| Formula | Space group | Functional | Unit cell volume [Å³] | Number of formula units Z |
|---|---|---|---|---|
| orthorhombic Mg2Al5In | C222, #21 | TM | 288.7 | 2 |